| Compound | Space group | System | Theory | Remark | Phonon-limited resistivity at 300 K [μΩ cm] | observed |
|---|---|---|---|---|---|---|
| Co2NiSi6 | P-3m1 | - | DFT-r2SCAN | - | 8.0 | - |
| HfMoNi6 | P-6m2 | - | DFT-r2SCAN | - | 29.4 | - |
| Heusler ScNi2Sn | Fm-3m | - | DFT-r2SCAN | - | 42.0 | - |
| TiNb2B2 | P4/mbm | - | DFT-r2SCAN | - | 22.0 | - |
| Au3Li | Pm-3m | on the lattice of Au3Cu | DFT-r2SCAN | - | 7.8 | - |
| Zr3Rh2AuAl3 | P-62m | - | DFT-r2SCAN | - | 30.6 | - |
| ZnAu | P-3m1 | 3 + 3 superlattice | DFT-PBEsol | - | 7.9 | ZnAu (Pm-3m): resistivity 7.9 μΩ cm (298 K) |
| Sr2CuN2 | I4/mmm | - | DFT-r2SCAN | - | 34.0 | - |
| LaNi2Ga | R-3m | - | DFT-r2SCAN | - | 24.6 | - |
| Si3C | P63mc | on the lattice of Ge3C | DFT-PBEsol | doubtful | 66.2 | - |
| MgPd5P | P4/mmm | - | DFT-r2SCAN | - | 11.0 | - |
| ZrW2Si6 | C222 | - | DFT-PBEsol | - | 61.6 | - |